First-principles data

According to r²SCAN, Pd2Au6Al (C2/m, monoclinic) has an Al quadrupolar coupling constant CQ (absolute value) of 7.89 MHz and a position of the highest-frequency peak in the aluminum NQR spectrum of 2.17 MHz.

According to GGA-PBEsol, NiPt3Si4 (Pm) has a K0 of 194 GPa.